monoclinic Ag2Zn2Fe(PO4)3 [P2_1]
functional: r2SCAN+U
unit cell volume (40 atoms): 563.6 Å³

monoclinic CsPbBiTe3 [P2_1/m]
functional: r2SCAN+rVV10
volume of the conventional unit cell: 487.0 Å³
number of atoms in the cell: 12
volume per atom: 40.58 Å³